{"compound": "ZrGaAl2", "space_group": "P4/mmm", "method": "r2SCAN", "energy of formation [eV per atom]": -0.49}
{"compound": "CdSnAs2", "space_group": "P-4m2", "method": "PBEsol", "energy of formation [eV per atom]": -0.06, "lab value": "CdSnAs2 (I-42d): formation enthalpy = -0.157 eV/atom"}